DFT results

[r2SCAN] PtSnS [Pca21]: cell volume = 233.9 Å³, number of atoms in the cell = 12
[r2SCAN] CsFe(CO₃)₂ [R3̄, No. 148]: volume of the conventional unit cell (hexagonal axes, 30 atoms) = 421.8 Å³
[PET-OMAD-S (machine-learned potential)] SrCaSn4Se6 [C2/m]: conventional cell volume = 648.4 Å³, number of formula units Z = 2, volume per atom = 27.02 Å³
[HSEsol] Cs₂GeI₂Br₄ [Cmmm, No. 65]: unit cell volume (Z = 4) = 1316 Å³
[vdW-DF3-opt2] C15 ScIr2 [Fd-3m]: unit cell volume = 398.6 Å³, number of formula units Z = 8
[PBEsol] PbSi6C7 [R3m]: volume of the conventional unit cell (hexagonal axes) = 475.3 Å³, number of formula units Z = 3
[PET-OMAD-S (machine-learned potential)] InGa₃Al₄P₆As₂ [Cm, No. 8]: volume of the conventional unit cell = 688.7 Å³, number of formula units Z = 2
[r2SCAN+rVV10] La₅In₂Te₂ [Cmce, No. 64]: unit cell volume (Z = 4) = 1195 Å³, volume per atom = 33.19 Å³
[r2SCAN] InGeSi [C2/m, No. 12]: cell volume = 2566 Å³, number of atoms in the cell = 108
[r2SCAN] CaLa2Cu3 [P4/mmm]: volume of the conventional unit cell (6 atoms) = 141.7 Å³
[PBEsol] YHfSn [I4/mmm]: cell volume (Z = 4) = 297.6 Å³
[r2SCAN+rVV10] LiBO2 [P21/c]: unit cell volume (Z = 4) = 143.0 Å³
[PBE+D3] SeCl4 [C2/c]: volume of the unit cell (80 atoms) = 2191 Å³
[PBE] GaAlO3 [R-3]: conventional cell volume (hexagonal axes, 30 atoms) = 282.0 Å³
[r2SCAN+rVV10] Cs₃KCl₄ [P4/mmm, No. 123]: conventional cell volume = 258.0 Å³, number of formula units Z = 1, volume per atom = 32.25 Å³
[PBE+U] Sr3Ca3V5O15 [P1]: cell volume V (Z = 1) = 347.4 Å³
[OFR2] VPt [P4/mmm, No. 123]: unit cell volume = 27.70 Å³, number of atoms in the cell = 2
[r2SCAN+U+rVV10] MnFeCl₄ [C2/m, No. 12]: unit-cell volume = 266.3 Å³, number of formula units Z = 2
[BEEF-vdW] Sr₂AgTl [P2₁/m, No. 11]: volume of the unit cell (Z = 2) = 289.3 Å³, volume per atom = 36.16 Å³
[r2SCAN] Mo₂Ru₃Ni [P3m1, No. 156]: unit-cell volume (Z = 1) = 82.66 Å³
[PBEsol] HfZrTiN3 [P3m1]: unit cell volume = 65.16 Å³, number of formula units Z = 1
[r2SCAN] TlGaP₄O₁₂ [C2/m, No. 12]: unit cell volume = 1058 Å³, number of formula units Z = 4, volume per atom = 14.69 Å³
[PBE] PtPdBr₈ [Imm2, No. 44]: conventional cell volume = 571.2 Å³, number of formula units Z = 2, volume per atom = 28.56 Å³
[PBEsol] In₂AlGaSe₄ [P1, No. 1]: volume of the conventional unit cell = 206.6 Å³, number of atoms in the cell = 8
[r2SCAN+rVV10] CaC₂-III: conventional cell volume (12 atoms) = 191.5 Å³, volume per atom = 15.96 Å³
[r2SCAN] kyanite-type Al₂GeO₅ [P1̄, No. 2]: volume of the unit cell = 309.8 Å³, number of formula units Z = 4
[PBE] AlSb [F-43m]: cell volume (8 atoms) = 242.0 Å³
[PBEsol] MnFe5Co2 [Pmmm]: unit cell volume (Z = 1) = 87.36 Å³
[r2SCAN] NaLuS₂ [R3̄m, No. 166]: cell volume V (hexagonal axes, Z = 3) = 259.0 Å³
[MACE-MPA-0 (machine-learned potential)] CrFeB8 [P2/m]: conventional cell volume (Z = 1) = 72.93 Å³
[PBEsol] CrTiSiN [R3m]: volume of the conventional unit cell (hexagonal axes, Z = 3) = 135.7 Å³
[r2SCAN+U] Ni5SiO7 [C2/m]: conventional cell volume = 490.9 Å³, number of atoms in the cell = 52